DFT results

CdZnSe2 in #31 / PET-MAD-S 1.6 (machine-learned potential) / volume of the conventional unit cell: 204.9 Å³ / number of atoms in the cell: 8
CaMg4Zr in P-6m2 / revPBE / conventional cell volume (12 atoms): 307.6 Å³